{"compound": "AlSb", "space_group": "Pm-3n", "method": "r2SCAN", "magnetic moment [μB per formula unit]": 0.00}
{"compound": "MoCo₃Pt₄", "space_group": "I4/mmm, tetragonal", "method": "r2SCAN-L", "remark": "another spin order may be lower", "net magnetic moment [μB per formula unit]": 6.4}
{"compound": "MnNiVO4", "space_group": "Cmcm", "method": "PBE+U", "remark": "another spin order may be lower", "magnetic moment [μB/formula unit]": 4.00}
{"compound": "Mg₂PtSi", "space_group": "P6₃/mmc, hexagonal", "method": "r2SCAN", "net moment [μB/formula unit]": 0.00}
{"compound": "NaBaIrH₆", "space_group": "F4̄3m, cubic", "method": "r2SCAN", "magnetic moment [μB per formula unit]": 0.00}
{"compound": "HfTiAl2", "space_group": "P4/mmm", "method": "r2SCAN", "magnetic moment [μB per formula unit]": 0.00}
{"compound": "HgRh₂SnSe₄", "space_group": "P2/m, monoclinic", "method": "r2SCAN", "total magnetic moment [μB/formula unit]": 0.00}
{"compound": "CdSc₂O₄", "space_group": "Fd3̄m, cubic", "method": "r2SCAN", "magnetic moment per formula unit [μB]": 0.00}
{"compound": "FePt2Ni", "space_group": "P2/m", "method": "r2SCAN+SOC", "remark": "another spin order may be lower", "net magnetic moment [μB/formula unit]": 4.56}
{"compound": "RaAu", "space_group": "Cmcm", "method": "r2SCAN", "total magnetic moment [μB per formula unit]": 0.00}
{"compound": "LiSi₂N₃", "space_group": "Cc, monoclinic", "method": "r2SCAN", "total magnetic moment per formula unit [μB]": 0.00}
{"compound": "Lu₃Ir₇B₂", "space_group": "R3̄m, rhombohedral", "method": "PBE", "total magnetic moment [μB/formula unit]": 0.00}
{"compound": "Tl₂ZrTa₂WO₁₁", "space_group": "P1̄, triclinic", "method": "r2SCAN", "magnetic moment [μB/formula unit]": 0.00}
{"compound": "Lu₃HfN₄", "space_group": "Cmmm, orthorhombic", "method": "r2SCAN", "total spin moment [μB/formula unit]": 0.00}
{"compound": "TaO(PO₄)", "space_group": "P4̄m2, tetragonal", "method": "r2SCAN", "total spin moment [μB/formula unit]": 0.00}
{"compound": "EuCuSb", "space_group": "P63/mmc", "method": "r2SCAN+rVV10", "magnetic moment [μB/formula unit]": 7.01}
{"compound": "HfTaAl₄", "space_group": "P6₃mc, hexagonal", "method": "r2SCAN", "total magnetic moment per formula unit [μB]": 0.00}
{"compound": "Sb₂TeO₆", "space_group": "C2/c, monoclinic", "method": "HSE06", "magnetic moment [μB per formula unit]": 0.00}
{"compound": "Sc₃MgRh", "space_group": "C2/m, monoclinic", "method": "r2SCAN", "net magnetic moment [μB per formula unit]": 0.91}
{"compound": "ZrGe₄O₁₀", "space_group": "P1̄, triclinic", "method": "HSE06", "magnetic moment per formula unit [μB]": 0.00}
{"compound": "delafossite CuTaN₂", "method": "B3LYP", "net magnetic moment [μB/formula unit]": 0.00}
{"compound": "Er₂Ir₂In", "space_group": "P4/mbm, tetragonal", "method": "r2SCAN", "remark": "4f moments left out", "magnetic moment per formula unit [μB]": 0.00}
{"compound": "KMn₂S₂", "space_group": "I4/mmm, tetragonal", "method": "MS-PBEl", "remark": "doubtful; other calculations of this phase find no net moment", "magnetic moment [μB/formula unit]": 4.17}
{"compound": "Ca3Fe5Sn3O16", "space_group": "Pm", "method": "r2SCAN+U", "magnetic moment per formula unit [μB]": 0.00}